Simulation summary

crystal; symmetry; theory; energy of formation [eV per atom]
Co4Fe5; I4/mmm, tetragonal; r²SCAN; -0.15